According to DFT (r2SCAN), CuNbF6 (space group P-31c, no. 163) has a density of 4.22 g/cm³, an energy above competing phases of 28 meV/atom and a cohesive energy of 4.77 eV/atom.

According to DFT (r2SCAN), Li2AgCd (space group Fm-3m, no. 225) has a density of 5.88 g/cm³, an energy above competing phases of 17 meV/atom, a cohesive energy of 1.97 eV/atom and a states at Fermi level of 0.32 per eV per atom.

At the DFT (r2SCAN) level, RbLa3Te4 (space group R-3m, no. 166) shows a density of 5.59 g/cm³, an energy above competing phases of 7 meV/atom, a cohesive energy of 4.50 eV/atom and a states at Fermi level of 0.46 per eV per atom.

At the r2SCAN+rVV10 level, LiTlSe (space group P4/nmm, no. 129) shows a density of 6.81 g/cm³, an energy above competing phases of 32 meV/atom and a cohesive energy of 3.12 eV/atom.